Calculated properties

Formula  Space group  Case  Method  Remark  Result  experiment
LaMgNiIn3  Pmma  -  r2SCAN  -  average Bader volume per La atom 24.6 Å3; average Bader volume per Mg atom 6.7 Å3; average Bader volume per Ni atom 20.0 Å3; average Bader volume per In atom 27.3 Å3  -
YCuAg  C2/m  -  r2SCAN  -  bulk modulus B0 87 GPa  -
KVOF3  Pnma  -  r2SCAN+U  -  one-dimensional rms displacement of K atoms at 0 K 0.062 angstrom; one-dimensional rms displacement of V atoms at 0 K 0.042 angstrom; one-dimensional rms displacement of O atoms at 0 K 0.073 angstrom; one-dimensional rms displacement of F atoms at 0 K 0.065 angstrom  -
Zr3Au2Zn9  Immm  -  r2SCAN  -  ratio of absorption cross-section to particle volume for a small sphere suspended in water at wavelengths of 400 to 700 nm 18 μm²/μm³; ratio of absorption cross-section to particle volume for a small sphere suspended in water at wavelengths of 700 to 1350 nm 5.0 μm²/μm³  -
Sn4SbTe7  P-3m1  -  r2SCAN+rVV10  metallic, and in good metals electrons carry most of the heat  ratio of bulk modulus to shear modulus 3.43; speed of sound (longitudinal) 2.69 km s⁻¹; transverse elastic wave velocity vt 1.23 km s⁻¹; mean acoustic wave velocity 1.39 km s⁻¹; T_Debye 130 K; minimum lattice contribution to the thermal conductivity 0.28 W/mK  -
aluminum arsenide  -  shear strain of +4.5% between the [001] and [110] directions  r2SCAN  -  frequency of the lowest Γ-point optical mode (negative values denote imaginary frequencies) 350.8 cm^-1; direction-averaged lattice contribution to the thermal conductivity at room temperature 95.57 W/mK; average κL at room temperature (isotopically pure) 95.57 W/mK  unstrained AlAs (F-43m): thermal conductivity 84 W/(m K) (bulk, approximate value)
lanthanum formate  R3m  -  r2SCAN  -  H NQCC (absolute value) 0.166 MHz; highest NQR transition frequency for H 0.127 MHz; Vzz at the C nucleus 4.43 ×10²¹ V/m²; carbon electric field gradient (EFG) asymmetry parameter 0.59  -
Ba2BiV3O11  P21/c  -  HSE06  -  calculated Eg^dir 4.53 eV; calculated electronic band gap Eg with SOC included 4.30 eV; calculated smallest same-k valence-to-conduction gap with SOC 4.32 eV  -
ScCl3  R-3  -  r2SCAN+rVV10  -  E(VB) − E(VB−1) 0.07 eV  -
ZrCuAl  Imm2  -  r2SCAN  -  nearest-neighbour Cu–Al distance 2.44 angstrom; nearest-neighbour Zr–Cu distance 2.88 angstrom; nearest-neighbour Zr–Al distance 2.90 angstrom  -
V4ZnAlC2  P-6m2  (11-20)-oriented surface, film 4.3 angstroms in thickness  PBEsol  -  calculated Eg 0.00 eV  -
Na2HfSeS2  C2/m  -  r2SCAN + spin-orbit coupling  -  Eg (r2SCAN+SOC) 2.23 eV  -
Cs2CoSe2  Ibam  -  PBEsol+DMFT at 600 K with a fixed double counting, paramagnetic  -  charge gap of the paramagnetic DMFT solution 0.3 eV; largest instantaneous local magnetic moment along one axis from DMFT 2.37 Bohr magnetons; largest long-time local moment (z component, paramagnetic DMFT) 2.27 Bohr magnetons  -
Ta3Pd2Pt2  Cmmm  -  r2SCAN  -  Ta 5d PDOS at EF (states/eV/Ta atom) 0.79; Pd 4d PDOS at EF (states/eV/Pd atom) 0.24; Pt 5d PDOS at EF (states/eV/Pt atom) 0.21  -
LaMg8Ir4  I4/mmm  -  r2SCAN  -  average Bader volume per La atom 23.7 Å3; average Bader volume per Mg atom 7.4 Å3; average Bader volume per Ir atom 39.5 Å3  -
Co8Ge  I4/mmm  double counting: fixed, bands: pbesol, kelvin: 600  PBEsol+DMFT at 600 K with a fixed double counting, paramagnetic  -  charge gap of the paramagnetic DMFT solution 0.0 eV; effective mass enhancement from dynamical mean-field theory 1.95; Sommerfeld coefficient γ per formula unit from DMFT 124.3 mJ/(mol K²); largest long-time local moment (z component, paramagnetic DMFT) 0.62 Bohr magnetons; largest instantaneous local magnetic moment along one axis from DMFT 1.55 Bohr magnetons  -
YBiO3  R3c  -  r2SCAN+rVV10  -  total magnetic moment per atom 0.00 μB per atom  -
Zr2Ti2C3  C2/m  shear strain of +4.5% between the [001] and [010] directions  PET-OMAD-S (machine-learned potential)  -  strain energy Es 11.39 meV/atom; shear stress τ 6.050 GPa  -
LiNdO2  P21/c  -  full matrix elements in PBEsol, on HSE06's bands  -  electron mobility μe (full matrix elements) 16 cm2/V·s  -
diamond-cubic carbon  Fd-3m  Al hopping between interstitial positions, q = +3  r2SCAN  -  migration barrier for 3D diffusion 1.84 eV  -
Pb2WO5  C2/m  -  r2SCAN  -  average phonon frequency of the Pb atoms 81 cm^-1; average phonon frequency of the W atoms 187 cm^-1; average phonon frequency of the O atoms 401 cm^-1  -
CoNi2Ga  P4/mmm  -3% equibiaxial strain in (001)  r2SCAN  -  DOS within ~0.2 eV of EF 0.546 states/eV per atom; Fermi-surface average of vF 3.030 10⁵ m/s; spin polarisation near the Fermi level -58.01 %; max. atomic spin moment ms 1.745 Bohr magnetons; strain energy Es 14.22 meV/atom; ⟨σ∥⟩ (tension positive) -7.411 GPa  -
Ba2CdAs2  Cmc21  electrons  r2SCAN + spin-orbit coupling  The undoped crystal's own electrons and holes change the coefficient by 10 μV/K or more up to 10¹⁸ per cm³ at 900 K, and the second set's often at heavier doping and lower temperature too. Those values hang on the gap, and on giving electrons and holes the same relaxation time. r2SCAN usually makes a gap too narrow. HSE06 gives these bands a gap of 1.03 eV  thermoelectric power (TEP) at 600 K with doping of 1e+18 per cubic centimetre -377 μV/K; thermoelectric power (TEP) at 600 K with doping of 1e+19 per cubic centimetre -193 μV/K; thermoelectric power (TEP) at 600 K with doping of 1e+20 per cubic centimetre -83 μV/K  -
KIrSe2  R3m  -  M11  -  calculated Eg 6.25 eV  -